When Rh(001) in contact with Li$_{3}$PO$_{4}$(110) is calculated with r2SCAN+rVV10, the interfacial separation is 2.22 Å.
We ran DFT-HSE06 on antisite copper on the aluminum sublattice in 2H-CuAlO$_{2}$ (No. 194) (remark: further charges may be stable) and found that its acceptor ionization energy (0/−) is 0.61 eV, its (0/−) charge transition level below the CBM is 2.89 eV, its (−/2−) charge transition level above the VBM is 3.18 eV and its (−/2−) charge transition level below the CBM is 0.31 eV.
We ran G₀W₀@r2SCAN (with r2SCAN's spin-orbit coupling added) on AlNbO$_{4}$ (No. 13) and found that its computed spin-orbit-corrected G0W0 minimum direct gap is 5.45 eV and its lowest direct bandgap relative to the fundamental bandgap (one-shot GW with spin-orbit interaction) is 0.12 eV.
When Zr3NbGa2C2 (P3m1) is calculated with PBEsol+DMFT, the computed bandgap is 0.00 eV.